At the DFT-HSE06 level, Ag2GaAlS4 (I-4) shows a calculated band gap of 2.74 eV. At the DFT-r2SCAN level, Co1 Rh1 (P4/mmm) shows a calculated band gap of 0.00 eV.